Computed values

Al3InSb4 (P-43m, #215); r²SCAN+rVV10 and r²SCAN (remark: signs depend on the cell's orientation); piezoelectric stress coefficient e14: -0.08 C m⁻²
SSe3W2 (P-6m2, #187); r²SCAN+rVV10 and r²SCAN (remark: signs depend on the cell's orientation); piezoelectric stress coefficient e22: 0.00 C m⁻²
Na2PtSe2 (Cmc21, #36); DFT-r2SCAN (remark: signs depend on the cell's orientation); piezoelectric stress coefficient e15: -0.02 C m⁻²; piezoelectric stress coefficient e24: -0.04 C m⁻²; piezoelectric stress coefficient e31: 0.04 C m⁻²; piezoelectric stress coefficient e32: 0.08 C m⁻²; piezoelectric stress coefficient e33: 0.14 C m⁻²
C6H5O3PSn (Cc, #9); r²SCAN+rVV10 and r²SCAN (remark: signs depend on the cell's orientation); piezoelectric stress coefficient e11: 0.21 C m⁻²; piezoelectric stress coefficient e12: 0.02 C m⁻²; piezoelectric stress coefficient e13: 0.09 C m⁻²; piezoelectric stress coefficient e15: -0.07 C m⁻²; piezoelectric stress coefficient e24: -0.01 C m⁻²; piezoelectric stress coefficient e26: 0.04 C m⁻²
Na6P4W (P63mc, #186); DFT-r2SCAN (remark: signs depend on the cell's orientation); piezoelectric stress coefficient e15: 0.02 C m⁻²; piezoelectric stress coefficient e31: 0.10 C m⁻²; piezoelectric stress coefficient e33: -0.42 C m⁻²
AgNO3 (R3c, #161); DFT-r2SCAN (remark: signs depend on the cell's orientation); piezoelectric stress coefficient e15: 0.23 C m⁻²; piezoelectric stress coefficient e22: -0.18 C m⁻²; piezoelectric stress coefficient e31: -0.43 C m⁻²; piezoelectric stress coefficient e33: -0.69 C m⁻²
Al2Cu2SeTe3 (C2, #5); r²SCAN+rVV10 and r²SCAN (remark: signs depend on the cell's orientation); piezoelectric stress coefficient e34: 0.02 C m⁻²; piezoelectric stress coefficient e36: -0.01 C m⁻²
BeCdSe2 (Cm, #8); DFT-r2SCAN (remark: signs depend on the cell's orientation); piezoelectric stress coefficient e11: 0.16 C m⁻²; piezoelectric stress coefficient e12: 0.02 C m⁻²; piezoelectric stress coefficient e13: -0.05 C m⁻²; piezoelectric stress coefficient e15: 0.04 C m⁻²; piezoelectric stress coefficient e24: -0.03 C m⁻²; piezoelectric stress coefficient e26: 0.02 C m⁻²
InIrMg2O6 (R3, #146); r²SCAN and HSE06 (remark: signs depend on the cell's orientation); piezoelectric stress coefficient e11: -0.36 C m⁻²; piezoelectric stress coefficient e14: -0.02 C m⁻²; piezoelectric stress coefficient e15: 0.23 C m⁻²; piezoelectric stress coefficient e22: 0.17 C m⁻²; piezoelectric stress coefficient e31: -0.26 C m⁻²; piezoelectric stress coefficient e33: -0.15 C m⁻²
AgGaHg2S4 (I-42m, #121); DFT-r2SCAN (remark: signs depend on the cell's orientation); piezoelectric stress coefficient e14: -0.73 C m⁻²; piezoelectric stress coefficient e36: -0.32 C m⁻²
stannite BeCu2S4Sn; DFT-r2SCAN (remark: signs depend on the cell's orientation); piezoelectric stress coefficient e14: 0.14 C m⁻²; piezoelectric stress coefficient e36: 0.03 C m⁻²
Cs4Se9Sn3Sr (R3, #146); r²SCAN+rVV10 and r²SCAN (remark: signs depend on the cell's orientation); piezoelectric stress coefficient e11: -0.05 C m⁻²; piezoelectric stress coefficient e14: -0.03 C m⁻²; piezoelectric stress coefficient e15: 0.02 C m⁻²; piezoelectric stress coefficient e22: 0.05 C m⁻²; piezoelectric stress coefficient e31: 0.07 C m⁻²; piezoelectric stress coefficient e33: 0.10 C m⁻²
FLaSe (P-6m2, #187); DFT-r2SCAN (remark: signs depend on the cell's orientation); piezoelectric stress coefficient e22: -0.83 C m⁻²
La4As2O4S5 (P1); DFT-r2SCAN (remark: signs depend on the cell's orientation); piezoelectric stress coefficient e11: 0.09 C m⁻²; piezoelectric stress coefficient e12: -0.07 C m⁻²; piezoelectric stress coefficient e13: 0.13 C m⁻²; piezoelectric stress coefficient e14: -0.38 C m⁻²; piezoelectric stress coefficient e15: 0.16 C m⁻²; piezoelectric stress coefficient e16: -0.04 C m⁻²
B6Ba3H2O13 (Pc, #7); DFT-r2SCAN (remark: signs depend on the cell's orientation); piezoelectric stress coefficient e31: 0.14 C m⁻²; piezoelectric stress coefficient e32: 0.16 C m⁻²; piezoelectric stress coefficient e33: 0.07 C m⁻²; piezoelectric stress coefficient e35: -0.01 C m⁻²
AlCuHg2S4 (I-4, #82); DFT-r2SCAN (remark: signs depend on the cell's orientation); piezoelectric stress coefficient e14: -0.48 C m⁻²; piezoelectric stress coefficient e15: 0.04 C m⁻²; piezoelectric stress coefficient e31: 0.00 C m⁻²; piezoelectric stress coefficient e36: -0.55 C m⁻²